Calculated properties

Calculations on LuSiO (R-3m) with vdW-DF2 yield a volume of the conventional unit cell (hexagonal axes) of 314.7 Å³ and a number of atoms in the cell of 18.

With DFT-PBEsol, we obtain for rhombohedral Si7Sn3 (R3m) a unit cell volume (hexagonal axes) of 721.4 Å³ and a number of formula units Z of 3.

Calculations on monoclinic AuCa4Pd (C2/c) with DFT-r2SCAN yield a conventional cell volume (Z = 4) of 703.7 Å³.

With DFT-HSE06, we obtain for bcc hafnium a unit-cell volume (2 atoms) of 45.45 Å³.

Calculations on monoclinic Bi4S7Sb (Cm) with r2SCAN+rVV10 yield a volume of the unit cell of 609.6 Å³ and a number of atoms in the cell of 24.

With DFT-r2SCAN, we obtain for tetragonal Sc2Ta3Zn (P4/mmm) a unit-cell volume (Z = 1) of 112.2 Å³ and a volume per atom of 18.70 Å³.

Calculations on tetragonal NbTaW6 (P4/mmm) with PET-OMat-S (machine-learned potential) yield a unit cell volume of 132.7 Å³, a number of formula units Z of 1 and a volume per atom of 16.59 Å³.

With PET-OMAD-S (machine-learned potential), we obtain for tetragonal GaHgInTe4 (I-4) a volume of the unit cell of 465.1 Å³ and a number of formula units Z of 2.

With DFT-r2SCAN, we obtain for SrLaCuZnSi2 (P3m1) a volume of the conventional unit cell of 135.7 Å³ and a number of formula units Z of 1.

Calculations on hexagonal SnZr2 (P6_3/mmc) with DFT-r2SCAN yield a conventional cell volume (Z = 2) of 132.5 Å³.

With DFT (LDA), we obtain for trigonal Te4TiZr (P-3m1) a conventional cell volume of 156.6 Å³ and a number of formula units Z of 1.

Calculations on rhombohedral BaH2S2 (R-3m) with r2SCAN+rVV10 yield a cell volume V (hexagonal axes) of 321.3 Å³, a number of formula units Z of 3 and a volume per atom of 21.42 Å³.

With DFT-PBE, we obtain for hexagonal mercuric selenide (HgSe) (P6_422) a cell volume V (6 atoms) of 163.7 Å³ and a volume per atom of 27.28 Å³.

With r2SCAN+U, we obtain for monoclinic FeNaO4Pt (P2/m) a cell volume V of 87.71 Å³ and a number of atoms in the cell of 7.

With DFT-PBEsol, we obtain for rhombohedral Ge4Rh5 (R3) a unit cell volume (hexagonal axes) of 1187 Å³, a number of atoms in the cell of 81 and a volume per atom of 14.66 Å³.

Calculations on triclinic FeNaNi2O6 (P-1) with DFT-r2SCAN yield a cell volume V of 227.8 Å³ and a number of atoms in the cell of 20.

Calculations on MgGeP2 (Fdd2) with DFT-PBEsol yield a unit cell volume of 701.2 Å³ and a number of atoms in the cell of 32.

With DFT-r2SCAN, we obtain for Sc5BSe4 (I4/m) a cell volume V (20 atoms) of 389.4 Å³.

With MACE-MPA-0 (machine-learned potential), we obtain for GaAl6P7 (R3m) a cell volume V (hexagonal axes) of 870.2 Å³ and a number of atoms in the cell of 42.

Calculations on AcRu2 (P63/mmc) with DFT-PBE yield a unit cell volume (Z = 4) of 242.8 Å³.

Calculations on monoclinic As2Pd8Zn (Cm) with DFT-r2SCAN yield a unit-cell volume of 335.7 Å³ and a number of atoms in the cell of 22.

Calculations on perovskite potassium nickel trifluoride (Pm-3m) with DFT-r2SCAN yield a unit cell volume (5 atoms) of 63.85 Å³.

Calculations on tetragonal AgMoRu2 (P4/mmm) with MACE-MPA-0 (machine-learned potential) yield a cell volume V (4 atoms) of 61.46 Å³ and a volume per atom of 15.36 Å³.

With r2SCAN+rVV10, we obtain for monoclinic MoNPSe3 (C2/m) a unit cell volume of 2837 Å³, a number of formula units Z of 24 and a volume per atom of 19.70 Å³.